Calculations on Ga₂NiCo [Fm-3m, cubic] with r²SCAN yield a largest atomic moment of 1.18 μB, a magnetisation of 0.33 T, a size of the spin polarisation at Fermi level of 23 % and a lead of parallel spins over the best other order of 35 meV per magnetic atom.

With r2SCAN+rVV10, we obtain for HfMnCu₂S₄ [P2₁/c, monoclinic] a largest atomic moment of 4.21 μB, a magnetisation of 0.00 T and a lead of parallel spins over the best other order of -37 meV per magnetic atom.

Calculations on RuSr₃NaO₆ [R-3c, rhombohedral] with r²SCAN yield a largest atomic moment of 1.58 μB, a magnetisation of 0.00 T and a lead of parallel spins over the best other order of -21 meV per magnetic atom.

Calculations on Cu₃Pt₂Co₃ [P4mm, tetragonal] with r²SCAN yield a largest atomic moment of 2.14 μB, a magnetisation of 0.79 T, a size of the spin polarisation at Fermi level of 60 % and a lead of parallel spins over the best other order of 11 meV per magnetic atom.

Calculations on CrXeF₆ [P2₁/c, monoclinic] with r2SCAN+rVV10 yield a largest atomic moment of 1.54 μB, a magnetisation of 0.00 T and a lead of parallel spins over the best other order of -3 meV per magnetic atom.

Calculations on Pd9Te [Cmmm] with r²SCAN (remark: the magnetic order is undecided) yield a largest atomic moment of 0.24 μB, a magnetisation of 0.00 T, a size of the spin polarisation at Fermi level of 0.00 % and a lead of parallel spins over the best other order of 0.0 meV per magnetic atom.

Calculations on Al₅Ga₃Fe₂ [P4/mmm, tetragonal] with r²SCAN yield a largest atomic moment of 1.83 μB, a magnetisation of 0.00 T, a size of the spin polarisation at Fermi level of 0.00 % and a lead of parallel spins over the best other order of -125 meV per magnetic atom.

Calculations on IrCaO₃F [Pnn2, orthorhombic] with r²SCAN yield a largest atomic moment of 0.62 μB, a magnetisation of 0.00 T and a size of the spin polarisation at Fermi level of 0.00 %.

With r²SCAN, we obtain for Fe5Co [Cmmm] a largest atomic moment of 2.89 μB, a magnetisation of 2.53 T, a size of the spin polarisation at Fermi level of 53 % and a lead of parallel spins over the best other order of 123 meV per magnetic atom.

With r²SCAN, we obtain for GaMgY [P6₃/mmc, hexagonal] (remark: the magnetic order is undecided) a largest atomic moment of 0.16 μB, a magnetisation of 0.05 T and a size of the spin polarisation at Fermi level of 5 %.

Calculations on V₅Ge₃ [I4/mcm, tetragonal] with r²SCAN yield a largest atomic moment of 1.05 μB, a magnetisation of 0.00 T, a size of the spin polarisation at Fermi level of 0.00 % and a lead of parallel spins over the best other order of -20 meV per magnetic atom.

Calculations on Co3Ge [Immm] with r²SCAN yield a largest atomic moment of 1.88 μB, a magnetisation of 1.28 T, a size of the spin polarisation at Fermi level of 63 % and a lead of parallel spins over the best other order of 96 meV per magnetic atom.